Simulation summary

ZrBr2I2 [P-1], Ta substituting for Zr, 1 in 6 | rVV10 | M_tot per cell: 1 μB | highest spin moment of any atom: 0.582 μB
Mg2Ni6B (magnesium nickel boride) [Fm-3m, #225] | r2SCAN meta-GGA | ωp: 2.86 eV | rms band velocity at the Fermi level: 2.03 ×10⁵ m/s | interconnect figure of merit ρλ: 15.0 ×10⁻¹⁶ Ω m² | current spin polarisation P: 2 %